DFT results

Task: estimate the DFT (r2SCAN) result for Sc4SbAs2Se (P2/m).
Answer: EFG tensor eigenvalue Vzz for Sb 1.01 ×10²¹ V/m², (Vxx − Vyy)/Vzz at the Sb site 0.50, size of the Sb NMR quadrupolar coupling CQ 13.3 MHz, frequency of the uppermost Sb NQR line 3.81 MHz, EFG tensor eigenvalue Vzz for Se -1.67 ×10²¹ V/m² and (Vxx − Vyy)/Vzz at the Se site 0.75

Task: estimate the DFT (r2SCAN) result for Mo6V2MgS16 (Pnnm).
Answer: average volume per atom 18.6 Å^3/atom

Q: What does r²SCAN+rVV10 give for C2H8Cl2CuN4 (C2/c)?
A: The m*_DOS (electrons) is 15 m0, the CB effective density of states at 300 K is 1.5e+21 per cm³, the splitting between the lowest CB and the next like-spin CB is 0.00 eV, the hole DOS mass mdh is 18 m0, the hole effective density of states (Nv) at 300 K is 2e+21 per cm³ and the splitting between the top valence band and the next same-spin band is 0.00 eV.

Task: estimate the hybrid DFT (HSE06) result for MnK4S4 (P42/nmc).
Answer: computed direct band gap 0.76 eV

Task: estimate the r²SCAN+rVV10 result for amorphous In0.39Zn0.32Sn0.29O1.48 (remark: a learned potential made the glass).
Answer: 300 K min. thermal conductivity (Cahill-Pohl) 0.91 W/m-K, high-temperature minimum thermal conductivity (Cahill model) 1.0 W/m-K, longitudinal sound velocity vl 4.98 km/s and transverse acoustic velocity 2.50 km/s

Q: What does DFT (r2SCAN) give for TiCuNaO3 (Pnma)?
A: The E_hull is 47 meV/atom, the cohesive energy is 5.30 eV atom⁻¹ and the D_calc is 4.11 g cm⁻³.

Q: What does r²SCAN+U with independent particles and r²SCAN+U's gap give for Sr3Cr2O8 (R-3m) (on the r2SCAN+U structure)?
A: The ε∞ is 5.47.

Q: What does DFT (r2SCAN) give for BeZnS2 (Cm)?
A: The E_hull is 23 meV/atom, the cohesive energy is 3.87 eV atom⁻¹ and the D_calc is 3.41 g cm⁻³.

Q: What does r²SCAN+rVV10 give for a film of ThN(100) on BaF2(111) (remark: this method failed a lab check: work of separation)?
A: The work of separation W_sep is 0.86 J m-2.

Q: What does DFT (r2SCAN) give for GdCl3 (gadolinium trichloride) (P63/m)?
A: The Pugh's ratio B/G is 1.93, the longitudinal acoustic velocity is 3.82 km/s, the transverse acoustic velocity is 2.12 km/s, the mean sound velocity vm is 2.36 km/s, the ΘD is 242 K and the minimum lattice thermal conductivity κ_min is 0.53 W/m-K.

Q: What does DFT (r2SCAN) give for Pt2Pd6Zr (P42/mnm)?
A: The Zr 4d PDOS at EF (states/eV/Zr atom) is 0.21, the Pd 4d PDOS at EF (states/eV/Pd atom) is 0.94 and the Pt 5d PDOS at EF (states/eV/Pt atom) is 1.10.

Task: estimate the r²SCAN + SOC result for hole-type charge carriers in tetragonal BIT.
Answer: S at carrier concentration 1e+18 cm⁻³ and T = 900 K 632 μV/K, S at carrier concentration 1e+19 cm⁻³ and T = 900 K 434 μV/K, S at carrier concentration 1e+20 cm⁻³ and T = 900 K 237 μV/K and S at carrier concentration 1e+21 cm⁻³ and T = 900 K 77 μV/K

Task: estimate the DFT (r2SCAN) result for Sc3ZnAl3Ge2 (P-62m).
Answer: Re(ε) at 633 nm 12 and Im(ε) at 633 nm 29

Q: What does DFT-LDA give for Tl2CdZnF6 (P4/mmm) (+2.4% biaxial strain in the (001) plane)?
A: The E_strain is 6.938 meV/atom and the half-trace of the in-plane stress tensor (compression negative) is 3.395 GPa.

Q: What does DFT (PBEsol) give for InZn2Gd2 (P4/mbm)?
A: The vt (polycrystal) is 2.059 km/s and the Debye temperature ΘD from the average sound velocity is 242.6 K.

Task: estimate the MACE-MPA-0 (machine-learned potential) result for PdWTi2 (P4/mmm).
Answer: lowest optical phonon frequency at Γ (imaginary shown as negative) 113.1 cm^-1

Q: What does r²SCAN+rVV10 give for K3V5O14 (P-1)?
A: The E_form is -2.55 eV atom⁻¹.

Q: What does DFT (r2SCAN) give for Ca2Nb2O7 (calcium pyroniobate) (Cmc21)?
A: The electron band mass is 1.80 m0.

Task: estimate the AM05 result for ZnSr4O5 (I4) (remark: doubtful).
Answer: direction-averaged hole mass mh (harmonic mean) 1.470 m0

Task: estimate the r²SCAN+rVV10 result for ZnCN2 (zinc carbodiimide) (I-4m2).
Answer: dn_avg/dP 4.85 10⁻³ per GPa, maximum stress-optic coefficient 64.8 per TPa, maximum M2 (longitudinal acoustic mode) 3.15 10⁻¹⁵ s³/kg and maximum Brillouin figure of merit n⁷p²/(ρv) 237.5 10⁻⁹ m² s/kg

Task: estimate the r²SCAN+rVV10 result for GaZnSbTe (Pmn21) (NM calculation).
Answer: average volume per atom 28.3 Å^3/atom

Task: estimate the r²SCAN+rVV10 result for amorphous Bi61Al32Ta7 oxide (remark: a learned potential made the glass).
Answer: electronic dielectric constant 4.53 and static dielectric constant ε0 23.3

Q: What does DFT (r2SCAN) give for Zn2Ir2LaB (P4/mmm)?
A: The bulk elastic modulus is 155 GPa.

Task: estimate the hybrid DFT (HSE06) result for diffusion of interstitial manganese in BAs (boron monoarsenide) (zinc-blende, q = 0, unpaired electrons: 3) (remark: this method missed its lab check).
Answer: ΔEm for three-dimensional migration 1.81 eV

Task: estimate the DFT (r2SCAN) result for Ca3BN3 (P4/mmm).
Answer: energy separation ΔE to the next valence band 0.00 eV

Q: What does SevenNet-0 (machine-learned potential) give for Fe4Pt2Pd2GaSi2Ge (I4mm)?
A: The E_form is -0.44 eV atom⁻¹.

Q: What does DFT (r2SCAN) give for Ga6RuSr (P4/mmm)?
A: The size of the Ru NMR quadrupolar coupling CQ is 12.7 MHz and the frequency of the uppermost Ru NQR line is 3.80 MHz.

Q: What does HSE06, on the structure from r²SCAN+U, of the electrons alone, at long wavelengths give for CuBe4O5 (P-4m2)?
A: The birefringence Δn is 0.001 and the refraction index is 1.856.

Q: What does r²SCAN+rVV10 give for Sb-121 Mossbauer data on Sr3Ba3Sb2P4 (P-62m)?
A: The Sb isomer shift relative to InSb is 0.51 mm/s, the Sb Mössbauer quadrupole coupling constant e²qQ is -19.13 mm/s, the EFG tensor eigenvalue Vzz for Sb is 43.6 ×10²¹ V/m² and the (Vxx − Vyy)/Vzz at the Sb site is 0.00.

Task: estimate the PET-OMat-S (machine-learned potential) result for In3Al2N4As (R3m).
Answer: bulk elastic modulus 109 GPa

Q: What does DFT (r2SCAN) give for Sc3N (P-3m1)?
A: The energy above the lowest-energy combination of other phases is 38 meV/atom and the N(EF) is 0.44 per eV per atom.

Task: estimate the DFT (r2SCAN) result for PdRh2Nb3 (P4/mmm).
Answer: Nb–Rh nearest-neighbor distance 2.76 Å and Pd–Pd nearest-neighbor distance 2.83 Å